Simulation summary

Crystal, Symmetry, Theory, Remark, Result
gamma-lithium orthoarsenate, -, DFT-PBE, -, volume of the unit cell 355.5 Å³; number of formula units Z 4
C3H7CoNO7, P212121, r2SCAN+U+rVV10, -, volume of the unit cell (76 atoms) 753.2 Å³
Nb2SeO6, Immm, r2SCAN+rVV10, -, volume of the unit cell 301.9 Å³; number of formula units Z 2
portlandite (hydrated lime), -, r2SCAN+rVV10, -, volume of the unit cell 52.50 Å³; number of formula units Z 1
TaCu2RbSe4, Ama2, r2SCAN+rVV10, -, volume of the unit cell 831.7 Å³; number of atoms in the cell 32; volume per atom 25.99 Å³
β-cristobalite AlPO4, F-43m, DFT-r2SCAN, -, volume of the unit cell (24 atoms) 420.4 Å³
NbVO5, P4/nmm, DFT-PBEsol, -, volume of the unit cell 185.8 Å³; number of atoms in the cell 14; volume per atom 13.27 Å³
HgPSe2S, P-1, r2SCAN+rVV10, -, volume of the unit cell (Z = 2) 256.0 Å³
filled skutterudite LaRu4As12, Im-3, DFT-r2SCAN, -, volume of the unit cell (34 atoms) 623.9 Å³
Ni8FeGe2, Immm, DFT-r2SCAN, -, volume of the unit cell 253.0 Å³; number of atoms in the cell 22
moganite (silicon(IV) oxide), C2/c, DFT-PBEsol, -, volume of the unit cell (Z = 12) 469.8 Å³
LaRu2GeAs, I4mm, DFT-r2SCAN, -, volume of the unit cell 187.3 Å³; number of formula units Z 2
Zn2MgBa, R3m, DFT-PBEsol, -, volume of the unit cell (hexagonal axes) 317.2 Å³; number of formula units Z 3; volume per atom 26.43 Å³
tellurium(II) bromide, P4_2/mnm, r2SCAN+D4, -, volume of the unit cell 257.0 Å³; number of atoms in the cell 6; volume per atom 42.83 Å³
Ta2W2Re, I4mm, HISS+SOC, -, volume of the unit cell 163.0 Å³; number of atoms in the cell 10; volume per atom 16.30 Å³
Cu4Ni3Ru, Cmm2, MACE-MPA-0 (machine-learned potential), -, volume of the unit cell 190.5 Å³; number of atoms in the cell 16; volume per atom 11.90 Å³
CuAsO2, P4mm, DFT-PBE, doubtful: it relaxed to a cell whose proportions differ from the given one's by over 8%, volume of the unit cell 51.45 Å³; number of atoms in the cell 4; volume per atom 12.86 Å³
SrNiGe3, I4mm, DFT-PBEsol, -, volume of the unit cell 185.8 Å³; number of formula units Z 2
simple cubic elemental bismuth, Pm-3m, DFT-r2SCAN, -, volume of the unit cell 34.50 Å³; number of atoms in the cell 1
LaNiPdP2, P4/nmm, DFT-r2SCAN, -, volume of the unit cell (Z = 2) 166.0 Å³; volume per atom 16.60 Å³
Na2PtHgBi2, I-42d, DFT-r2SCAN, -, volume of the unit cell (24 atoms) 634.8 Å³; volume per atom 26.45 Å³
CsNO3, R32, vdW-DF-cx, -, "volume of the unit cell (hexagonal axes, Z = 3) 327.5 Å³"
Mg2Zn2SSe3, R3m, DFT-r2SCAN, -, volume of the unit cell (hexagonal axes) 565.9 Å³; number of atoms in the cell 24
CuY3As2O2, Cmmm, r2SCAN+rVV10, -, volume of the unit cell (Z = 2) 287.2 Å³